Calculated properties

We ran DFT-PBEsol on Hf2Sn2O (P4/mmm, tetragonal) and found that its unit cell volume (Z = 1) is 95.63 Å³.

We ran SevenNet-l3i5 (machine-learned potential) on Sr4Ga2C (I4_1/amd, tetragonal) and found that its unit cell volume (Z = 4) is 856.3 Å³.

When Li2WFe3O8 (Cc, monoclinic) is calculated with PBE+U, the unit cell volume (56 atoms) is 614.3 Å³.

When Be4CdS5 (I-4m2, tetragonal) is calculated with PET-OMAD-S (machine-learned potential), the unit cell volume (20 atoms) is 318.8 Å³ and the volume per atom is 15.94 Å³.

When PtPdNi2 (C2/m, monoclinic) is calculated with DFT-PBEsol, the unit cell volume (8 atoms) is 102.9 Å³ and the volume per atom is 12.86 Å³.

We ran DFT-r2SCAN on ZrSnGe (C2/m, monoclinic) and found that its unit cell volume is 1524 Å³ and its number of atoms in the cell is 72.

When Rb2TiBr4I2 (C2/m, monoclinic) is calculated with DFT-r2SCAN, the unit cell volume is 650.0 Å³, the number of formula units Z is 2 and the volume per atom is 36.11 Å³.

We ran vdW-DF-C09 on MgV4AlC2 (P-6m2, hexagonal) and found that its unit cell volume is 99.55 Å³ and its number of formula units Z is 1.

When Os2VAl (Fm-3m) is calculated with DFT-r2SCAN, the unit cell volume (16 atoms) is 215.7 Å³.

When Cs3RbS2 (P-4m2) is calculated with DFT-r2SCAN, the unit cell volume is 263.7 Å³ and the number of formula units Z is 1.

We ran DFT-r2SCAN on Zn5Se2Te3 (R3m) and found that its unit cell volume (hexagonal axes) is 785.8 Å³, its number of formula units Z is 3 and its volume per atom is 26.19 Å³.

When CSb3 (P-3m1, trigonal) is calculated with r2SCAN+rVV10, the unit cell volume is 624.5 Å³ and the number of atoms in the cell is 24.

We ran MACE-MPA-0 (machine-learned potential) on ordered Ga0.2Al0.8As (Imm2, orthorhombic) and found that its unit cell volume is 468.9 Å³, its number of atoms in the cell is 20 and its volume per atom is 23.45 Å³.

We ran MACE-MPA-0 (machine-learned potential) on MnNiFe6Co6 (Amm2) and found that its unit cell volume (Z = 2) is 325.5 Å³ and its volume per atom is 11.63 Å³.

When Mg2Ni3P (R-3m, rhombohedral) is calculated with DFT-r2SCAN, the unit cell volume (hexagonal axes, Z = 3) is 226.8 Å³.

When Co3RuPd4Si4 (I-42m, tetragonal) is calculated with DFT-HSE06, the unit cell volume is 320.3 Å³ and the number of atoms in the cell is 24.

When InN (P-6m2, hexagonal) is calculated with GFN1-xTB (tight binding), the unit cell volume is 30.43 Å³ and the number of formula units Z is 1.

We ran r2SCAN+rVV10 on GeIrTe (P213) and found that its unit cell volume (12 atoms) is 240.0 Å³.

We ran DFT-r2SCAN on Pt2Al3 (P-3m1, trigonal) and found that its unit cell volume is 79.70 Å³, its number of atoms in the cell is 5 and its volume per atom is 15.94 Å³.

When Ca2LaNbO6 (P2_1/c, monoclinic) is calculated with DFT-r2SCAN, the unit cell volume (20 atoms) is 279.5 Å³.

We ran EAM (force field) on Ag2Cu3 (R-3m, rhombohedral) and found that its unit cell volume (hexagonal axes) is 229.7 Å³ and its number of formula units Z is 3.

We ran HSE06+D3 on Li2HfCl6 (P-31m, trigonal) and found that its unit cell volume is 208.1 Å³ and its number of formula units Z is 1.

We ran r2SCAN+rVV10 on TiNiGe half-Heusler and found that its unit cell volume (12 atoms) is 176.6 Å³ and its volume per atom is 14.72 Å³.

We ran DFT-r2SCAN on ScZrCuZn (P4mm, tetragonal) and found that its unit cell volume is 71.22 Å³, its number of atoms in the cell is 4 and its volume per atom is 17.80 Å³.